Calculated properties

| compound | symmetry | case | method | mean atomic volume [Å^3/atom] |
|---|---|---|---|---|
| indium gallium phosphide (InGaP<sub>2</sub>) | Cmmm | at a pressure of 1.5 GPa | GFN1-xTB (tight binding) | 24.9 |
| RuN<sub>3</sub>Cl<sub>2</sub> | C2/m | - | r²SCAN+rVV10 | 19.4 |